YF3 (Cmcm), holes by HSE06+SOC -> Seebeck coefficient at 300 K and a carrier concentration of 1e+18 cm⁻³ 732 μV/K, Seebeck coefficient at 300 K and a carrier concentration of 1e+19 cm⁻³ 534 μV/K, Seebeck coefficient at 300 K and a carrier concentration of 1e+20 cm⁻³ 343 μV/K, Seebeck coefficient at 300 K and a carrier concentration of 1e+21 cm⁻³ 182 μV/K
rock-salt calcium telluride, mobile holes (h⁺) by HSE06+SOC -> Seebeck coefficient at 300 K and a carrier concentration of 1e+18 cm⁻³ 441 μV/K, Seebeck coefficient at 300 K and a carrier concentration of 1e+19 cm⁻³ 248 μV/K, Seebeck coefficient at 300 K and a carrier concentration of 1e+20 cm⁻³ 90 μV/K, Seebeck coefficient at 300 K and a carrier concentration of 1e+21 cm⁻³ 23 μV/K
AgBiF4 (P4/mmm), electrons by HSE06+SOC -> Seebeck coefficient at 300 K and a carrier concentration of 1e+18 cm⁻³ -424 μV/K, Seebeck coefficient at 300 K and a carrier concentration of 1e+19 cm⁻³ -232 μV/K, Seebeck coefficient at 300 K and a carrier concentration of 1e+20 cm⁻³ -79 μV/K
RbAuO2 (Cmcm, orthorhombic), CB electrons by HSE06+SOC -> Seebeck coefficient at 300 K and a carrier concentration of 1e+18 cm⁻³ -618 μV/K, Seebeck coefficient at 300 K and a carrier concentration of 1e+19 cm⁻³ -420 μV/K, Seebeck coefficient at 300 K and a carrier concentration of 1e+20 cm⁻³ -230 μV/K, Seebeck coefficient at 300 K and a carrier concentration of 1e+21 cm⁻³ -88 μV/K
CaAl2C2 (P-3m1, trigonal), CB electrons by r2SCAN+SOC (remark: The undoped crystal's own electrons and holes change the coefficient by 10 μV/K or more up to 10¹⁸ per cm³ at 900 K, and the second set's often at heavier doping and lower temperature too. Those values hang on the gap, and on giving electrons and holes the same relaxation time. r2SCAN usually makes a gap too narrow. HSE06 gives these bands a gap of 1.59 eV) -> Seebeck coefficient at 300 K and a carrier concentration of 1e+18 cm⁻³ -527 μV/K, Seebeck coefficient at 300 K and a carrier concentration of 1e+19 cm⁻³ -330 μV/K, Seebeck coefficient at 300 K and a carrier concentration of 1e+20 cm⁻³ -148 μV/K, Seebeck coefficient at 300 K and a carrier concentration of 1e+21 cm⁻³ -36 μV/K
Zn3Al2S6 (R3, rhombohedral), CB electrons by r2SCAN+SOC -> Seebeck coefficient at 300 K and a carrier concentration of 1e+18 cm⁻³ -314 μV/K, Seebeck coefficient at 300 K and a carrier concentration of 1e+19 cm⁻³ -137 μV/K, Seebeck coefficient at 300 K and a carrier concentration of 1e+20 cm⁻³ -40 μV/K
C8H4O4Sn (C2, monoclinic), CB electrons by r2SCAN+SOC -> Seebeck coefficient at 300 K and a carrier concentration of 1e+18 cm⁻³ -657 μV/K, Seebeck coefficient at 300 K and a carrier concentration of 1e+19 cm⁻³ -458 μV/K, Seebeck coefficient at 300 K and a carrier concentration of 1e+20 cm⁻³ -260 μV/K, Seebeck coefficient at 300 K and a carrier concentration of 1e+21 cm⁻³ -65 μV/K
In7AlSb8 (F-43m, cubic), CB electrons by HSE06+SOC -> Seebeck coefficient at 300 K and a carrier concentration of 1e+18 cm⁻³ -96 μV/K, Seebeck coefficient at 300 K and a carrier concentration of 1e+19 cm⁻³ -33 μV/K
Cu3PO4 (P-43m), holes by r2SCAN+SOC (remark: The undoped crystal's own electrons and holes change the coefficient by 10 μV/K or more up to 10²¹ per cm³ at 300 K, up to 10²¹ at 600 K and up to 10²¹ at 900 K, and the second set's often at heavier doping and lower temperature too. Those values, of which some even have their sign reversed, hang on the overlap, and on giving electrons and holes the same relaxation time. r2SCAN can close a real gap. HSE06 gives these bands a gap of 1.15 eV) -> Seebeck coefficient at 300 K and a carrier concentration of 1e+18 cm⁻³ 11 μV/K, Seebeck coefficient at 300 K and a carrier concentration of 1e+19 cm⁻³ 11 μV/K, Seebeck coefficient at 300 K and a carrier concentration of 1e+20 cm⁻³ 15 μV/K, Seebeck coefficient at 300 K and a carrier concentration of 1e+21 cm⁻³ 35 μV/K
AlB2-type zirconium diboride, mobile holes (h⁺) by HSE06+SOC -> Seebeck coefficient at 300 K and a carrier concentration of 1e+18 cm⁻³ -10 μV/K, Seebeck coefficient at 300 K and a carrier concentration of 1e+19 cm⁻³ -10 μV/K, Seebeck coefficient at 300 K and a carrier concentration of 1e+20 cm⁻³ -10 μV/K, Seebeck coefficient at 300 K and a carrier concentration of 1e+21 cm⁻³ -13 μV/K
La2YInO6 (P2_1/c, monoclinic), mobile holes (h⁺) by r2SCAN+SOC -> Seebeck coefficient at 300 K and a carrier concentration of 1e+18 cm⁻³ 625 μV/K, Seebeck coefficient at 300 K and a carrier concentration of 1e+19 cm⁻³ 430 μV/K, Seebeck coefficient at 300 K and a carrier concentration of 1e+20 cm⁻³ 260 μV/K, Seebeck coefficient at 300 K and a carrier concentration of 1e+21 cm⁻³ 129 μV/K
α-TiNI (Pmmn), holes by r2SCAN+SOC (remark: The undoped crystal's own electrons and holes change the coefficient by 10 μV/K or more up to 10¹⁹ per cm³ at 300 K, up to 10²⁰ at 600 K and up to 10²⁰ at 900 K, and the second set's often at heavier doping and lower temperature too. Those values, of which some even have their sign reversed, hang on the gap, and on giving electrons and holes the same relaxation time. r2SCAN usually makes a gap too narrow. HSE06 gives these bands a gap of 0.47 eV) -> Seebeck coefficient at 300 K and a carrier concentration of 1e+18 cm⁻³ -17 μV/K, Seebeck coefficient at 300 K and a carrier concentration of 1e+19 cm⁻³ 80 μV/K, Seebeck coefficient at 300 K and a carrier concentration of 1e+20 cm⁻³ 70 μV/K, Seebeck coefficient at 300 K and a carrier concentration of 1e+21 cm⁻³ 68 μV/K